compound & space group & method & remark & result \\
\hline
α-Sr$_{2}$CrO$_{4}$ & - & vdW-DF & not the ground state & magnetic moment per formula unit 0.00 μB \\
HgIn2SeS3 & R-3m & r²SCAN+rVV10 & - & magnetic moment 0.00 μB per formula unit \\
AuAl$_{31}$O$_{48}$ & R3 & PBE0 & the magnetic order is undecided & net moment per formula unit 2.00 μB \\
Y$_{4}$Mn$_{3}$Re$_{3}$Ni$_{2}$Si$_{8}$ & I$\bar{4}$2m & PBEsol & another spin order may be lower & magnetic moment per formula unit 4.83 μB \\
NdScO$_{4}$ & Cm & HSE06 & another spin order may be lower & total magnetic moment 3.0 μB/formula unit \\
Cu(IO$_{3}$)$_{2}$ & P2$_{1}$ & r²SCAN+U & - & magnetic moment 0.00 μB/formula unit \\
orthorhombic perovskite SrSnO$_{3}$ & Pnma & r²SCAN+rVV10 & - & total spin moment per formula unit 0.00 μB \\
WIr$_{2}$Co & Ama2 & LDA & - & M$_{tot}$ per f.u. 0.00 μB \\
Ag2O3 & Fdd2 & HSEsol & - & magnetic moment 0.00 μB per formula unit \\
CoAu$_{2}$In$_{2}$ & P3m1 & WC & another spin order may be lower & M$_{tot}$ per f.u. 1.04 μB \\
Na$_{2}$O$_{2}$ & P$\bar{6}$2m & r²SCAN+rVV10 & - & magnetic moment 0.00 μB per formula unit \\
P$_{6}$S$_{3}$ & C2/c & r²SCAN+D4 & - & net magnetic moment 0.00 μB per formula unit \\
Cr$_{8}$Al$_{3}$B$_{6}$ & Cmmm & r2SCAN & the magnetic order is undecided & total spin moment 0.82 μB per formula unit \\
MoSbF$_{6}$ & P$\bar{3}$ & LDA & not the ground state; doubtful: the cells may be in different spin or electronic states, so their differences needn't come from the stated change & total magnetic moment 2.33 μB/formula unit \\
K$_{3}$OsNb$_{2}$O$_{6}$(BO$_{3}$)$_{2}$ & Amm2 & r2SCAN & - & net magnetisation 0.00 μB per formula unit \\
FeCoNi$_{2}$B$_{2}$ & Fmm2 & r2SCAN & - & magnetic moment per formula unit 4.17 μB \\
Mo$_{2}$Co$_{6}$P$_{3}$ & Pmmn & r2SCAN & - & M$_{tot}$ per f.u. 6.81 μB \\
MnZnPBr & R3m & r²SCAN+rVV10 & another spin order may be lower & magnetic moment 5.00 μB per formula unit \\
NaPbIF$_{2}$ & I4mm & HSE06+D3 & - & total spin moment per formula unit 0.00 μB \\
K$_{4}$GeO$_{4}$ & I$\bar{4}$2m & r2SCAN & - & M$_{tot}$ per f.u. 0.00 μB \\
ZrNb$_{2}$WMoO$_{13}$ & Pm & r2SCAN & - & net moment 0.00 μB/formula unit \\
tetragonal SnFeBa$_2$O$_6$ & P4/mmm, tetragonal & PBEsol & other calculations of this phase find no net moment & total magnetic moment per formula unit 3.67 μB \\
K$_{3}$La$_{2}$V$_{3}$O$_{12}$ & C2/c & r2SCAN & - & net moment 0.00 μB/formula unit \\
MnNi$_{7}$ & Fm$\bar{3}$m & LDA & - & magnetic moment 7.07 μB per formula unit \\